DFT results

With BEEF-vdW, we obtain for WMoPtAl (space group F-43m) a volume of the unit cell of 248.9 Å³ and a number of atoms in the cell of 16.
With PBE, we obtain for SrSc2SnO6 (space group R32) a volume of the unit cell (hexagonal axes, 30 atoms) of 400.0 Å³.
Calculations on Br1 S1 Tb1 (space group P2_1/c, no. 14) with r2SCAN+rVV10 yield a volume of the unit cell (Z = 4) of 308.9 Å³ and a volume per atom of 25.74 Å³.
Calculations on Ag2NiSn (space group F-43m) with MACE-MPA-0 (machine-learned potential) yield a volume of the unit cell (Z = 4) of 273.3 Å³.
With r2SCAN+U+rVV10, we obtain for Br6 Ge1 Li2 Mn1 (space group R3, no. 146) a volume of the unit cell (hexagonal axes) of 746.4 Å³ and a number of atoms in the cell of 30.
With r2SCAN+rVV10, we obtain for Cu1 Sn1 Zn1 (space group F-43m, no. 216) a volume of the unit cell of 213.4 Å³ and a number of atoms in the cell of 12.
With GFN1-xTB (tight binding), we obtain for As4 In5 Sb1 (space group I-4m2, no. 119) a volume of the unit cell of 588.1 Å³ and a number of formula units Z of 2.
Calculations on InB6P7 (space group Imm2) with r2SCAN yield a volume of the unit cell (28 atoms) of 368.5 Å³ and a volume per atom of 13.16 Å³.
With PET-MAD-S 1.6+D3(BJ) (machine-learned potential), we obtain for Al3GaPN3 (space group P63mc) a volume of the unit cell (16 atoms) of 201.4 Å³.
With PBEsol, we obtain for Co1 Fe2 Ni3 Pt2 (space group Pmm2, no. 25) a volume of the unit cell of 95.35 Å³ and a number of atoms in the cell of 8.
Calculations on Co2 Ni1 Si6 (space group Cmcm, no. 63) with PET-OMAD-S (machine-learned potential) yield a volume of the unit cell of 453.1 Å³, a number of formula units Z of 4 and a volume per atom of 12.59 Å³.
Calculations on fcc rhodium with optB86b-vdW yield a volume of the unit cell (4 atoms) of 55.04 Å³.
Calculations on I4 K3 Rb1 (space group Cmmm, no. 65) with r2SCAN+D4 yield a volume of the unit cell of 726.3 Å³ and a number of formula units Z of 2.
Calculations on In1 Pb1 Sb2 (space group R-3m, no. 166) with r2SCAN yield a volume of the unit cell (hexagonal axes, Z = 3) of 358.2 Å³.
Calculations on Ag1 Bi1 P2 S6 (space group C2, no. 5) with HSE06 yield a volume of the unit cell of 527.2 Å³ and a number of atoms in the cell of 20.
With r2SCAN, we obtain for Al3 Mn1 (space group P-1, no. 2) a volume of the unit cell (Z = 4) of 244.8 Å³.